| formula | space group | system | observed | method | static k value |
|---|---|---|---|---|---|
| tetragonal scheelite BiVO4 | - | under uniaxial strain of +2% in the [001] direction, other dimensions fixed | unstrained BiVO4 (C2/c): static permittivity = 68 (ceramic, microwave frequency) | GGA-PBEsol | 74 |
| Rb2PtSe2 | Immm | under biaxial strain of +3.6% in the (100) plane, other dimensions fixed | - | r²SCAN | 10 |